First-principles data

L12 Fe3Ga by r2SCAN, quasi-harmonic to first order, at constant pressure, with the electrons' part, if any => Cp(300 K) from r2SCAN 95.2 J/(mol K)
orthorhombic Ca2Si (Pnma) by r2SCAN, quasi-harmonic to first order, at constant pressure, with the electrons' part, if any => Cp(300 K) from r2SCAN 71.4 J/(mol K)
AlLuO3 (Pnma) by r2SCAN, quasi-harmonic to first order, at constant pressure, with the electrons' part, if any => Cp(300 K) from r2SCAN 91.5 J/(mol K)
AlGdO3 perovskite by r2SCAN, quasi-harmonic to first order, at constant pressure, with the electrons' part, if any => Cp(300 K) from r2SCAN 93.0 J/(mol K)
type-I clathrate Ba4Si23 by r2SCAN, quasi-harmonic to first order, at constant pressure, with the electrons' part, if any => Cp(300 K) from r2SCAN 621 J/(mol K)
AsCoV (Pnma) by r2SCAN, quasi-harmonic to first order, at constant pressure, with the electrons' part, if any => Cp(300 K) from r2SCAN 69.3 J/(mol K)
HfZrCu2 (P4mm) by r2SCAN, quasi-harmonic to first order, at constant pressure, with the electrons' part, if any => Cp(300 K) from r2SCAN 98.8 J/(mol K)
SbSc2Te (P63/mmc) by r2SCAN+rVV10, quasi-harmonic to first order, at constant pressure, with the electrons' part, if any => Cp(300 K) from r2SCAN 98.0 J/(mol K)
CeNi (Cmcm) by r2SCAN, quasi-harmonic to first order, at constant pressure, with the electrons' part, if any => Cp(300 K) from r2SCAN 51.8 J/(mol K)
PdPo (P63/mmc) by r2SCAN, quasi-harmonic to first order, at constant pressure, with the electrons' part, if any => Cp(300 K) from r2SCAN 51.2 J/(mol K)
GaMg6O8 (Fm-3m) by r2SCAN, quasi-harmonic to first order, at constant pressure, with the electrons' part, if any => Cp(300 K) from r2SCAN 296 J/(mol K)
GdO3Sc (Pnma) by r2SCAN, quasi-harmonic to first order, at constant pressure, with the electrons' part, if any => Cp(300 K) from r2SCAN 101.0 J/(mol K)